Calculated properties

- lithium platinum sulfide Li₂PtS₃ [C2/m]: r²SCANh cell volume 393.8 Å³, number of formula units Z 4
- CsRb3Na4Se2Te2 [I4mm]: PBEsol volume of the conventional unit cell 815.1 Å³, number of formula units Z 2
- As₂Ca₂O₇ [C2]: r²SCAN+rVV10 cell volume V (22 atoms) 313.1 Å³
- cadmium chloride CdCl₂ [R3̄m]: LDA unit cell volume (hexagonal axes) 397.4 Å³, number of formula units Z 6, volume per atom 22.08 Å³
- TlVO3 [Pbcm]: r²SCAN+rVV10 unit cell volume (Z = 4) 322.8 Å³
- ZrPtGe [P-62m]: r2SCAN unit cell volume (Z = 3) 155.0 Å³
- lanthanum zirconium carbide LaZrC [Pmmn]: r2SCAN volume of the unit cell 135.4 Å³, number of formula units Z 2
- BiCd₄P₂Rb [R3̄m]: r2SCAN cell volume V (hexagonal axes) 677.7 Å³, number of formula units Z 3
- Rh [Fm3̄m]: PBEsol+D3(BJ)-ATM volume of the conventional unit cell 53.03 Å³, number of atoms in the cell 4, volume per atom 13.26 Å³
- GeRbSe₄Sm [P2₁2₁2₁]: r²SCAN+rVV10 cell volume V (Z = 4) 833.3 Å³
- Cd₂PbSe₂Te [P3m1]: LDA unit-cell volume 148.3 Å³, number of atoms in the cell 6
- Nb-V-Au compound Nb₂VAu [P4/mmm]: r2SCAN cell volume (Z = 1) 66.88 Å³, volume per atom 16.72 Å³
- zirconium tungsten molybdenum carbide ZrW₂MoC₄ [C2/m]: MACE-MPA-0 (machine-learned potential) unit cell volume (16 atoms) 176.9 Å³
- C₂MgSSc₄ [P6̄m2]: r²SCAN+D3(BJ) unit cell volume 138.3 Å³, number of atoms in the cell 8, volume per atom 17.29 Å³
- Cu2ZrF8 [I422]: r2SCAN cell volume V 281.3 Å³, number of atoms in the cell 22
- actinium gallium germanide AcGaGe [I4₁md]: r2SCAN unit-cell volume 308.0 Å³, number of atoms in the cell 12
- Sr-Pd compound SrPd₅ [P6/mmm]: r2SCAN cell volume V 111.3 Å³, number of atoms in the cell 6
- BeCd2STe2 [I-4m2]: rSCAN unit cell volume (Z = 2) 329.5 Å³
- H₂MgO₂ [Fd3̄m]: r2SCAN unit cell volume (80 atoms) 729.6 Å³, volume per atom 9.120 Å³
- NiAgIn [P63/mmc]: PBEsol cell volume V (6 atoms) 96.52 Å³
- Ca2LaN2 [R-3m]: PET-OMAD-S (machine-learned potential) cell volume V (hexagonal axes) 327.4 Å³, number of atoms in the cell 15
- Mn-Pt-Au-Zn compound MnPtAuZn [P4mm]: r2SCAN unit cell volume (Z = 1) 60.72 Å³, volume per atom 15.18 Å³
- WTaRuNi [Pmmm]: HISS cell volume V (4 atoms) 56.51 Å³, volume per atom 14.13 Å³
- NaSbO2 [C2/c]: PBEsol unit-cell volume 241.6 Å³, number of formula units Z 4
- Y3AlSb4 [Pmn21]: r²SCAN+rVV10 volume of the conventional unit cell (80 atoms) 2366 Å³
- Mg4NSbCl2 [I-4m2]: AM05 unit cell volume (16 atoms) 318.0 Å³
- orthorhombic GeRh: r2SCAN conventional cell volume (Z = 4) 120.8 Å³, volume per atom 15.10 Å³
- lithium yttrium sulfide LiYS₂ [I4₁/amd]: MS0 volume of the unit cell 329.7 Å³, number of atoms in the cell 16
- ordered Mg₀.₂Zn₀.₈O [P3m1]: r2SCAN cell volume V 236.8 Å³, number of atoms in the cell 20, volume per atom 11.84 Å³
- Pb-Bi compound Pb₂Bi [P6/mmm]: PBE unit cell volume (Z = 1) 96.08 Å³
- yttrium scandium oxide Y₃ScO₆ [R3]: PBE cell volume (hexagonal axes) 418.8 Å³, number of formula units Z 3
- lithium magnesium hydride LiMgH₃ [R3c]: PBE volume of the unit cell (hexagonal axes) 283.5 Å³, number of atoms in the cell 30